Calculated properties

* CsRb4I5 (Immm): DFT-PBEsol relative permittivity ε$_r$ (electronic contribution, averaged over directions) 2.871, n$_{avg}$ (long-wavelength limit, mean over directions) 1.694
* I4/mmm CaO2(001) on P43212 ZnP2(001): r2SCAN+rVV10 work of separation 1.29 J m⁻², shortest distance across the interface 1.54 Å, interfacial dipole -0.70 eV
* Na$_3$Nd$_2$SbSe$_6$ (C2/m): r2SCAN+rVV10 (remark: 4f levels left out) E$_{hull}$ 9 meV/atom, crystal density 5.00 g/cm^3, ΔE$_f$ with SOC -1.541 eV atom⁻¹
* LaRhCo$_2$ (R$\bar{3}$m): SevenNet-0 (machine-learned potential) E$_{form}$ -0.18 eV atom⁻¹
* MnPtSe$_3$S (Pm): PBEsol+DMFT maximum PM-phase persistent d-shell moment 3.387 Bohr magnetons, largest unscreened (instantaneous) d-shell local moment 3.597 Bohr magnetons
* TaRu$_5$ (Cmmm), in the TaNi$_5$ lattice: hybrid DFT (HSE06) wavenumber of the lowest-lying optical phonon at the Brillouin zone centre (negative if imaginary) 174.9 1/cm
* Na$_2$NpTiO$_6$ (P4mm): hybrid DFT (HSE06) calculated band gap 3.46 eV
* Mg$_5$CdS$_6$ (Cm): DFT (LDA) (remark: doubtful: it includes the strain energy of another functional's geometry) CdS–MgS mixing energy (F$\bar{4}$3m endmembers as reference) 0.163 meV/atom